Computed values

a 15-µm-thick 4H-GaN layer with a doping concentration of 8 × 10¹⁵ cm⁻³ was studied in VASP (mBJ), where its breakdown voltage equals 2650 V and its field at which electrons ionise 10⁴ times per cm equals 4.24 MV/cm.

a cubic (3C) C drift region of thickness 10 µm and dopant density 5 × 10^15 cm^-3 was studied in VASP (mBJ), where its breakdown voltage equals 2100 V, its electrons' drift velocity at breakdown equals 1.76 10⁷ cm/s and its holes' ionisation threshold equals 7.11 eV.